Task: estimate the r2SCAN+rVV10 result for Ba2RhZn (R3m) (remark: metallic, and in good metals electrons carry most of the heat).
Answer: Pugh's ductility index (B/G) 3.53, longitudinal sound velocity 2.26 km/s, transverse sound velocity 1.03 km/s, Debye velocity 1.16 km/s, θD 105 K and κL,min 0.22 W/mK

Task: estimate the r²SCAN result for La₃Al₅S₁₂ (Ia3̄d, no. 230).
Answer: Pugh's ductility index (B/G) 2.10, longitudinal sound velocity 6.06 km/s, transverse sound velocity 3.27 km/s, Debye velocity 3.65 km/s, θD 389 K and κL,min 0.90 W/mK